{"compound": "CrSn₂O₆", "space_group": "P3̄1m", "method": "r2SCAN+U+rVV10", "cell volume V (Z = 1) [Å³]": 98.64}
{"compound": "Ge3As2Sb", "space_group": "C2/m", "method": "r2SCAN+D3(BJ)", "cell volume (24 atoms) [Å³]": 595.9, "volume per atom [Å³]": 24.83}
{"compound": "MgHgI4", "space_group": "P21/m", "method": "revPBE+D3", "unit cell volume [Å³]": 483.1, "number of formula units Z": 2}
{"compound": "Sn2NbVO8F2", "space_group": "Cm", "method": "DFT-r2SCAN", "unit-cell volume (Z = 2) [Å³]": 443.6}
{"compound": "SrAgZnSi₂", "space_group": "I4̄m2", "method": "MACE-MPA-0 (machine-learned potential)", "unit-cell volume (10 atoms) [Å³]": 200.5}
{"compound": "FeAuF₆", "space_group": "R3̄", "method": "DFT-PBEsol", "cell volume (hexagonal axes) [Å³]": 353.3, "number of atoms in the cell": 24}
{"compound": "VNb₂CN₂", "space_group": "I4/mmm", "method": "HISS", "cell volume V (12 atoms) [Å³]": 122.2, "volume per atom [Å³]": 10.18}
{"compound": "InAsO₄", "space_group": "Cmmm", "method": "DFT (LDA)", "conventional cell volume [Å³]": 131.6, "number of atoms in the cell": 12}
{"compound": "Cs₂BrI", "space_group": "P4/mmm", "method": "RPBE", "volume of the unit cell [Å³]": 211.6, "number of formula units Z": 1, "volume per atom [Å³]": 52.90}
{"compound": "Sc2Rh5Sb", "space_group": "Pbam", "method": "DFT-r2SCAN", "unit cell volume (Z = 2) [Å³]": 248.8}
{"compound": "RhSbTe", "space_group": "P2₁3", "method": "DFT-r2SCAN", "cell volume V [Å³]": 268.2, "number of atoms in the cell": 12}
{"compound": "ScAsTe", "space_group": "Pnma", "method": "DFT-HSE06", "unit cell volume (Z = 4) [Å³]": 265.7}